Simulation summary

La11Pd4Ag9 (Cmmm) was studied in DFT-r2SCAN, where its average Bader charge of La equals 1.33 e, its average Bader charge of Pd equals -1.25 e and its average Bader charge of Ag equals -1.08 e.
Nb6MoRh (I4/mmm) was studied in DFT-r2SCAN, where its average Bader charge of Nb equals 0.32 e, its average Bader charge of Mo equals -0.53 e and its average Bader charge of Rh equals -1.41 e.
Within r²SCAN+U, K₂Ni₂Mo₃O₁₂ (No. 14) is found to have an average Bader charge of K of 0.89 e, an average Bader charge of Ni of 1.41 e, an average Bader charge of Mo of 2.76 e and an average Bader charge of O of -1.07 e.
Within DFT-r2SCAN, MgCuAg₂ (No. 119) is found to have an average Bader charge of Mg of 1.58 e, an average Bader charge of Cu of -0.32 e and an average Bader charge of Ag of -0.63 e.
CaNi₃Zn₂ (No. 191) was studied in DFT-r2SCAN, where its average Bader charge of Ca equals 1.37 e, its average Bader charge of Ni equals -0.42 e and its average Bader charge of Zn equals -0.05 e.
Ca₃Cu₂Zn₄ (No. 12) was studied in DFT-r2SCAN, where its average Bader charge of Ca equals 1.36 e, its average Bader charge of Cu equals -0.75 e and its average Bader charge of Zn equals -0.64 e.
Ca₃Th₂ZrP₆ (No. 12) was studied in DFT-r2SCAN, where its average Bader charge of Ca equals 1.45 e, its average Bader charge of Th equals 2.08 e, its average Bader charge of Zr equals 1.95 e and its average Bader charge of P equals -1.75 e.
Within DFT-r2SCAN, CoPd2 (Immm) is found to have an average Bader charge of Co of 0.51 e and an average Bader charge of Pd of -0.26 e.
Cs₃RbZn₂F₉ (No. 164) was studied in DFT-r2SCAN, where its average Bader charge of Cs equals 0.92 e, its average Bader charge of Rb equals 0.90 e, its average Bader charge of Zn equals 1.61 e and its average Bader charge of F equals -0.76 e.
Within r²SCAN+rVV10, Ra₂NH (No. 164) is found to have an average Bader charge of Ra of 1.30 e, an average Bader charge of N of -1.83 e and an average Bader charge of H of -0.76 e.
Ta2Ru3Rh3 (Pmmm) was studied in DFT-r2SCAN, where its average Bader charge of Ta equals 1.51 e, its average Bader charge of Ru equals -0.39 e and its average Bader charge of Rh equals -0.61 e.
YPt8P2 (C2/m) was studied in DFT-r2SCAN, where its average Bader charge of Y equals 1.95 e, its average Bader charge of Pt equals -0.34 e and its average Bader charge of P equals 0.40 e.
Within DFT-r2SCAN, Ho2Co3Ga9 (Cmcm) is found to have an average Bader charge of Ho of 1.48 e, an average Bader charge of Co of -0.56 e and an average Bader charge of Ga of -0.14 e.
Within DFT-r2SCAN, TaIr₅Ga₄ (No. 123) is found to have an average Bader charge of Ta of 1.39 e, an average Bader charge of Ir of -0.98 e and an average Bader charge of Ga of 0.88 e.
BaCa₂LaTe₄ (No. 10) was studied in r²SCAN+rVV10, where its average Bader charge of Ba equals 1.31 e, its average Bader charge of Ca equals 1.45 e, its average Bader charge of La equals 1.62 e and its average Bader charge of Te equals -1.46 e.
Within DFT-r2SCAN, Ca₃SiN₃F (No. 15) is found to have an average Bader charge of Ca of 1.50 e, an average Bader charge of Si of 3.13 e, an average Bader charge of N of -2.25 e and an average Bader charge of F of -0.89 e.